First-principles data

Cu2InBSe4 (Aem2) / BLYP+D3(BJ) (remark: doubtful: it includes the strain energy of another functional's geometry) / ΔE relative to the I-4 configuration 31.52 meV per atom